Calculated properties

| Formula | Space group | Case | Theory | Remark | Formation energy [eV/atom] | experiment |
|---|---|---|---|---|---|---|
| rock-salt ZnS | Fm-3m | no spin | r2SCAN+rVV10 | - | -0.69 | ZnS (F-43m): formation enthalpy = -205.98 kJ/mol (298 K, more stable of two crystalline forms) |
| LaPd2B2C | I4/mmm, No. 139 | - | vdW-DF-cx | doubtful: it includes the strain energy of another functional's geometry | -0.55 | - |
| AgS4 | C2/m, No. 12 | - | r2SCAN+rVV10 | - | 0.05 | - |
| U3Co7B2 | P6_3/mmc, No. 194 | - | r²SCAN | - | -0.25 | - |
| ScGaAl2S6 | C2/c, No. 15 | - | r²SCAN | - | -1.29 | - |
| HfZr2N | Immm, No. 71 | - | PET-OMat-S (machine-learned potential) | - | -0.94 | - |
| Hf8Ni21 | P-1 | - | r²SCAN | - | -0.46 | - |
| Tl2MgPu3O12 | P-1, No. 2 | - | r2SCAN+U | - | -2.19 | - |
| YCu3B2 | P6/mmm | - | LDA | doubtful: it includes the strain energy of another functional's geometry | -0.01 | - |
| B4CO4 | I-4 | - | r²SCAN | - | -1.84 | - |
| YHI2 | P6_3/mmc, No. 194 | - | r2SCAN+rVV10 | - | -1.39 | - |
| Rb5ScO4 | Pmmn, No. 59 | - | r²SCAN | - | -1.85 | - |